{"compound": "CoCuPdY₄", "space_group": "P2/m", "method": "hybrid DFT (HSE06)", "unit-cell volume (14 atoms) [Å³]": 319.7}
{"compound": "Al₄As₃P", "space_group": "Pmm2", "method": "revPBE", "unit-cell volume [Å³]": 186.0, "number of formula units Z": 1}
{"compound": "Pb₃S₄Sn", "space_group": "Pm3̄m", "method": "DFT (PBEsol)", "unit-cell volume [Å³]": 201.4, "number of formula units Z": 1}
{"compound": "HfO₈Si₂Zr", "space_group": "P422", "method": "SevenNet-l3i5 (machine-learned potential)", "unit-cell volume (12 atoms) [Å³]": 119.5, "volume per atom [Å³]": 9.961}
{"compound": "C₃Ti₂Zr", "space_group": "Immm", "method": "DFT (PBEsol)", "unit-cell volume (12 atoms) [Å³]": 130.8}
{"compound": "YAlC", "space_group": "Cmcm", "method": "optB86b-vdW", "unit-cell volume [Å³]": 194.3, "number of formula units Z": 4, "volume per atom [Å³]": 16.19}
{"compound": "RuO₃ (ruthenium trioxide)", "space_group": "P6₃22", "method": "DFT (r2SCAN)", "unit-cell volume [Å³]": 83.76, "number of formula units Z": 2}
{"compound": "Fe₂Ge₂Nd", "space_group": "I4/mmm", "method": "DFT (r2SCAN)", "unit-cell volume [Å³]": 175.6, "number of formula units Z": 2, "volume per atom [Å³]": 17.56}
{"compound": "Ga₂SSb₂Se₅", "space_group": "Cm", "method": "HSE06+D3", "unit-cell volume [Å³]": 490.6, "number of formula units Z": 2}
{"compound": "Ta3WMo2", "space_group": "Amm2", "method": "PET-OMAD-S (machine-learned potential)", "unit-cell volume [Å³]": 197.4, "number of atoms in the cell": 12}
{"compound": "SnSi6C7", "space_group": "R3m", "method": "MACE-MPA-0 (machine-learned potential)", "unit-cell volume (hexagonal axes) [Å³]": 475.3, "number of formula units Z": 3}
{"compound": "NaLiSi2C4", "space_group": "P3m1", "method": "r²SCAN+rVV10", "unit-cell volume [Å³]": 131.2, "number of formula units Z": 1, "volume per atom [Å³]": 16.40}
{"compound": "Hf2TiSiO8", "space_group": "I-4m2", "method": "DFT-LDA", "unit-cell volume [Å³]": 266.4, "number of atoms in the cell": 24}
{"compound": "Mg₃O₄Zn", "space_group": "Pm3̄m", "method": "DFT (r2SCAN)", "unit-cell volume [Å³]": 75.04, "number of formula units Z": 1}
{"compound": "Ca₂Cu₁₂Ni₅", "space_group": "R3̄m", "method": "DFT (r2SCAN)", "unit-cell volume (hexagonal axes) [Å³]": 745.6, "number of formula units Z": 3}
{"compound": "NiPdSi₂", "space_group": "Pmn2₁", "method": "MACE-MPA-0 (machine-learned potential)", "unit-cell volume (8 atoms) [Å³]": 107.9}
{"compound": "AgCu₄LuS₄", "space_group": "P2/m", "method": "hybrid DFT (HSE06)", "unit-cell volume (10 atoms) [Å³]": 168.7}
{"compound": "F₈SbV", "space_group": "P1", "method": "r²SCAN+rVV10", "unit-cell volume (Z = 2) [Å³]": 317.6, "volume per atom [Å³]": 15.88}
{"compound": "Cl₂N₂NbSc", "space_group": "P6̄m2", "method": "rev-vdW-DF2", "unit-cell volume (Z = 1) [Å³]": 101.3, "volume per atom [Å³]": 16.89}
{"compound": "MoAs", "space_group": "I41md", "method": "DFT (PBE)", "unit-cell volume (8 atoms) [Å³]": 133.2, "volume per atom [Å³]": 16.65}
{"compound": "BiLa₃Pt₈", "space_group": "R3m", "method": "DFT (r2SCAN)", "unit-cell volume (hexagonal axes) [Å³]": 719.6, "number of atoms in the cell": 36, "volume per atom [Å³]": 19.99}
{"compound": "CNbTi", "space_group": "R3m", "method": "optB88-vdW", "unit-cell volume (hexagonal axes) [Å³]": 123.7, "number of formula units Z": 3}
{"compound": "rock-salt RbF", "space_group": "Fm-3m", "method": "r²SCAN+rVV10", "unit-cell volume (Z = 4) [Å³]": 174.5}
{"compound": "PdPtAgBi", "space_group": "F-43m", "method": "DFT (r2SCAN)", "unit-cell volume [Å³]": 293.1, "number of atoms in the cell": 16}
{"compound": "Cl₂Cu₄La₅O₄P₄", "space_group": "I4/mmm", "method": "DFT (r2SCAN)", "unit-cell volume [Å³]": 675.3, "number of formula units Z": 2, "volume per atom [Å³]": 17.77}
{"compound": "O₅Si₂Sr", "space_group": "Pmn2₁", "method": "DFT (r2SCAN)", "unit-cell volume (16 atoms) [Å³]": 222.2}
{"compound": "β-divanadium nitride", "method": "DFT (r2SCAN)", "unit-cell volume [Å³]": 92.97, "number of formula units Z": 3}
{"compound": "O₃SnZr", "space_group": "R3m", "method": "DFT (r2SCAN)", "unit-cell volume (hexagonal axes) [Å³]": 220.3, "number of atoms in the cell": 15}
{"compound": "Zr2WCo3", "space_group": "R-3m", "method": "DFT (r2SCAN)", "unit-cell volume (hexagonal axes, 18 atoms) [Å³]": 271.3}
{"compound": "Li6Mn2O5F3", "space_group": "C2/m", "method": "r²SCAN+U", "unit-cell volume (Z = 4) [Å³]": 535.7, "volume per atom [Å³]": 8.370}
{"compound": "GaGeInTe₃", "space_group": "I4mm", "method": "DFT (r2SCAN)", "unit-cell volume (Z = 2) [Å³]": 338.2, "volume per atom [Å³]": 28.18}
{"compound": "RbGaH4", "space_group": "F-43m", "method": "DFT (r2SCAN)", "unit-cell volume (Z = 4) [Å³]": 430.1}